Calculated properties

Mg2Fe5Cu2CdAl6 (space group P4/mmm) / r²SCAN+rVV10 / largest atomic moment: 2.13 μB / magnetisation: 0.00 T / size of the spin polarisation at Fermi level: 0.00 % / lead of parallel spins over the best other order: -75 meV per magnetic atom